First-principles data

[r2SCAN+rVV10] Tl2SnAs2S6 (space group P-3), at 300 K: frequency at 50% cumulative lattice thermal conductivity for 100 nm grains = 62 cm-1, frequency at 90% cumulative lattice thermal conductivity for 100 nm grains = 300 cm-1
[r2SCAN+U] Ca2Cr3O8 (space group P-1), at 300 K: frequency at 50% cumulative lattice thermal conductivity for 100 nm grains = 102 cm-1, frequency at 90% cumulative lattice thermal conductivity for 100 nm grains = 244 cm-1
[DFT (r2SCAN)] NiPd3S4 (space group P42/m), at 300 K: frequency at 50% cumulative lattice thermal conductivity for 100 nm grains = 74 cm-1, frequency at 90% cumulative lattice thermal conductivity for 100 nm grains = 140 cm-1
[r2SCAN+rVV10] monoclinic Ba2P7I (space group P21/m), at a temperature of 600 K: frequency at 50% cumulative lattice thermal conductivity for 100 nm grains = 39 cm-1, frequency at 90% cumulative lattice thermal conductivity for 100 nm grains = 84 cm-1
[DFT (r2SCAN)] orthorhombic In5S5Br (space group Pmn21), at a temperature of 300 K: frequency at 50% cumulative lattice thermal conductivity for 100 nm grains = 56 cm-1, frequency at 90% cumulative lattice thermal conductivity for 100 nm grains = 184 cm-1
[r2SCAN+rVV10] rhombohedral AcSI (space group R-3m), at a temperature of 300 K: frequency at 50% cumulative lattice thermal conductivity for 100 nm grains = 42 cm-1, frequency at 90% cumulative lattice thermal conductivity for 100 nm grains = 95 cm-1
[r2SCAN+rVV10] orthorhombic Ba2LaMnSe5 (space group Cmc21), at a temperature of 300 K: frequency at 50% cumulative lattice thermal conductivity for 100 nm grains = 39 cm-1, frequency at 90% cumulative lattice thermal conductivity for 100 nm grains = 84 cm-1
[DFT (r2SCAN)] Gd3BiO7 (space group P-1), at 600 K: frequency at 50% cumulative lattice thermal conductivity for 100 nm grains = 52 cm-1, frequency at 90% cumulative lattice thermal conductivity for 100 nm grains = 312 cm-1
[DFT (r2SCAN)] tetragonal Ag2AlBS4 (space group I-4), at a temperature of 300 K: frequency at 50% cumulative lattice thermal conductivity for 100 nm grains = 51 cm-1, frequency at 90% cumulative lattice thermal conductivity for 100 nm grains = 281 cm-1
[r2SCAN+rVV10] hexagonal WSe2 (tungsten diselenide) (space group P63mc), at a temperature of 600 K: frequency at 50% cumulative lattice thermal conductivity for 100 nm grains = 77 cm-1, frequency at 90% cumulative lattice thermal conductivity for 100 nm grains = 117 cm-1
[r2SCAN+U] NiScF6 (space group R-3), at 600 K: frequency at 50% cumulative lattice thermal conductivity for 100 nm grains = 83 cm-1, frequency at 90% cumulative lattice thermal conductivity for 100 nm grains = 351 cm-1
[DFT (r2SCAN)] trigonal BaBiRuO6 (space group P312), at a temperature of 300 K: frequency at 50% cumulative lattice thermal conductivity for 100 nm grains = 56 cm-1, frequency at 90% cumulative lattice thermal conductivity for 100 nm grains = 179 cm-1